DFT results

crystal, symmetry, functional, result
CaFeCoGe2, I-4m2, r2SCAN, ρλ along the worst axis 91.2 ×10⁻¹⁶ Ω m²
SrCa2Pd6PtB2, R-3m, r2SCAN, ρλ along the worst axis 41.0 ×10⁻¹⁶ Ω m²
FeIr4Zn2Ge, "P4/mmm, #123", r2SCAN, ρλ along the worst axis 25.1 ×10⁻¹⁶ Ω m²; spin polarization P of the electric current 43 %
Ru5Si3, Pbam, r2SCAN, ρλ along the worst axis 23.8 ×10⁻¹⁶ Ω m²
VRu2Ir6, C2/m, r2SCAN, ρλ along the worst axis 8.65 ×10⁻¹⁶ Ω m²
Ca2ScAg2, P4/mbm, r2SCAN, ρλ along the worst axis 35.9 ×10⁻¹⁶ Ω m²
VPd5Pt2, "Pbam, #55", r2SCAN, ρλ along the worst axis 15.3 ×10⁻¹⁶ Ω m²; spin polarization P of the electric current -1 %
Y2Mn4Al3C3, C2/c, r2SCAN, ρλ along the worst axis 33.4 ×10⁻¹⁶ Ω m²
BaAgAlSn2, "I-4m2, #119", r2SCAN, ρλ along the worst axis 54.3 ×10⁻¹⁶ Ω m²
Sr3Rh7B2, "R-3m, #166", r2SCAN, ρλ along the worst axis 21.8 ×10⁻¹⁶ Ω m²
ordered BaIn1.5Ga0.5, "Cm, #8", r2SCAN, ρλ along the worst axis 86.3 ×10⁻¹⁶ Ω m²
Ba2LaIn2Sb4, "C2/m, #12", r2SCAN+rVV10, ρλ along the worst axis 109 ×10⁻¹⁶ Ω m²
Mn3BrCl7, P3m1, r2SCAN+U+rVV10, ρλ along the worst axis 673 ×10⁻¹⁶ Ω m²; spin polarization P of the electric current 100 %
Zr3Ti2Bi3, "P6_3/mcm, #193", r2SCAN, ρλ along the worst axis 34.4 ×10⁻¹⁶ Ω m²; spin polarization P of the electric current -18 %